With DFT-PBEsol, we obtain for In2AsAlSb4 (space group Pm) a volume of the unit cell of 259.6 Å³, a number of formula units Z of 1 and a volume per atom of 32.45 Å³.

With DFT-PBEsol, we obtain for Ca12Al14O33 (space group I-4) a conventional cell volume (118 atoms) of 1711 Å³.